DFT results

compound & symmetry & method & reflectance (λ = 450 nm) [%] & reflectance (λ = 550 nm) [%] & reflectance (λ = 633 nm) [%] & reflectance (λ = 650 nm) [%] \\
\hline
tetragonal LaMg₄Pd₂ & P4₂/mnm, no. 136 & r2SCAN & 57 & 64 & 64 & 65 \\
Sr3PdSn3Bi2 & P-62m & r2SCAN+rVV10 & 55 & 47 & 43 & 43 \\
monoclinic In₂Ga₂Sn & C2/m, no. 12 & r2SCAN & 82 & 81 & 81 & 80 \\
tetragonal Ag₉Zn₂In & P4/mmm, no. 123 & r2SCAN & 78 & 84 & 84 & 83 \\
FePd2Au2 & I4/mmm & r2SCAN & 57 & 60 & 67 & 68 \\
orthorhombic Y₃RhIr₂Zn₂Sn & Amm2, no. 38 & r2SCAN & 52 & 51 & 53 & 55 \\
tetragonal LaNi₂As₂ & P4/nmm, no. 129 & r2SCAN & 44 & 46 & 45 & 45 \\
tetragonal LaRh₂SnGe & P4/nmm, no. 129 & r2SCAN & 44 & 48 & 53 & 53 \\
monoclinic Sr₃Ag₄Si₂ & C2/m, no. 12 & r2SCAN & 53 & 63 & 63 & 63 \\
CaSc3Cu8 & P3m1 & r2SCAN & 49 & 53 & 61 & 62 \\
orthorhombic Mg₂Ag₈In & Imm2, no. 44 & r2SCAN & 67 & 85 & 88 & 88 \\
cubic PdCuAuIn & F4̄3m, no. 216 & r2SCAN & 36 & 52 & 85 & 90 \\
orthorhombic Mg₆Ag₂In & Immm, no. 71 & r2SCAN & 83 & 84 & 84 & 83 \\
tetragonal MgZrZn₂ & P4/mmm, no. 123 & r2SCAN & 40 & 49 & 51 & 52 \\
HfNb2Ga4 & I4/mmm & r2SCAN & 51 & 45 & 52 & 52 \\
TiCuSn & I4/mmm & r2SCAN & 41 & 48 & 54 & 54 \\